Task: estimate the r2SCAN result for Y2Zr2N3 in C2/m.
Answer: unit cell volume (Z = 2) 216.7 Å³ and volume per atom 15.48 Å³

Task: estimate the r2SCAN result for Mg<sub>2</sub>GaVP<sub>4</sub> in I-4.
Answer: volume of the unit cell (Z = 2) 352.6 Å³ and volume per atom 22.04 Å³

Q: What does vdW-DF3-opt2 give for TiSnO in P3m1?
A: The volume of the conventional unit cell (3 atoms) is 55.70 Å³.

Task: estimate the PET-OMat-S (machine-learned potential) result for In<sub>4</sub>NPAs<sub>2</sub> in Cm.
Answer: unit cell volume 398.2 Å³ and number of atoms in the cell 16

Task: estimate the PBE result for Ba<sub>2</sub>La<sub>3</sub>Ni<sub>3</sub>Si<sub>4</sub> in P-62m.
Answer: conventional cell volume (12 atoms) 299.5 Å³ and volume per atom 24.96 Å³

Q: What does PBEsol give for VNi<sub>7</sub> in P-6m2?
A: The volume of the conventional unit cell (8 atoms) is 84.41 Å³ and the volume per atom is 10.55 Å³.

Q: What does SevenNet-0 (machine-learned potential) give for InAl5As6 in Pmm2?
A: The unit cell volume (Z = 1) is 292.9 Å³ and the volume per atom is 24.41 Å³.

Task: estimate the PBEsol result for RbCdSb in P6<sub>3</sub>/mmc.
Answer: volume of the unit cell (Z = 2) 217.1 Å³

Task: estimate the AM05 result for CoNi2Ga3 in P4/mmm.
Answer: unit cell volume (6 atoms) 70.08 Å³

Task: estimate the r2SCAN result for KCo<sub>4</sub>InAs<sub>4</sub> in P4/mmm.
Answer: unit cell volume 187.7 Å³ and number of formula units Z 1

Q: What does r²SCAN+U give for K<sub>3</sub>U<sub>2</sub>NpO<sub>9</sub> in P-3m1?
A: The unit cell volume (Z = 1) is 238.4 Å³.

Task: estimate the PBEsol result for ZrIr<sub>2</sub>Zn in Fm-3m.
Answer: conventional cell volume (16 atoms) 246.6 Å³

Q: What does PBEsol give for InAl<sub>2</sub>N<sub>3</sub> in I-4m2?
A: The unit cell volume is 143.7 Å³, the number of atoms in the cell is 12 and the volume per atom is 11.97 Å³.

Task: estimate the r²SCAN+rVV10 result for FrCaBr<sub>3</sub> in Pm-3m.
Answer: cell volume V 182.7 Å³ and number of formula units Z 1

Task: estimate the r²SCAN+rVV10 result for CaO<sub>2</sub> in I4<sub>1</sub>/acd.
Answer: cell volume V (Z = 8) 300.0 Å³ and volume per atom 12.50 Å³

Task: estimate the r²SCAN+rVV10 result for RbAs in P2<sub>1</sub>2<sub>1</sub>2<sub>1</sub>.
Answer: unit cell volume (Z = 8) 540.6 Å³

Q: What does r2SCAN give for HfTiSi<sub>4</sub> in C2/m?
A: The unit cell volume is 179.8 Å³ and the number of formula units Z is 2.

Q: What does PBE give for AuCu<sub>2</sub>Co in F-43m?
A: The unit cell volume is 215.3 Å³, the number of formula units Z is 4 and the volume per atom is 13.46 Å³.

Task: estimate the PBEsol result for Ca<sub>2</sub>AuO<sub>2</sub>I in R-3m.
Answer: conventional cell volume (hexagonal axes) 376.7 Å³ and number of atoms in the cell 18

Q: What does PET-OMat-S (machine-learned potential) give for In<sub>4</sub>NP<sub>2</sub>As in R3m?
A: The unit-cell volume (hexagonal axes) is 587.1 Å³ and the number of atoms in the cell is 24.

Q: What does PBEsol give for purple plague (Al2Au) in Fm-3m?
A: The unit cell volume (12 atoms) is 216.1 Å³.

Task: estimate the PBEsol result for NbHfSr2O6 in P4/mmm, tetragonal.
Answer: unit cell volume 133.6 Å³, number of formula units Z 1 and volume per atom 13.36 Å³

Task: estimate the GAM result for In<sub>6</sub>P<sub>3</sub>SbAs<sub>2</sub> in C2/m.
Answer: cell volume 594.2 Å³ and number of atoms in the cell 24

Task: estimate the LDA result for NiAs-type MgTe.
Answer: unit-cell volume 103.6 Å³, number of formula units Z 2 and volume per atom 25.89 Å³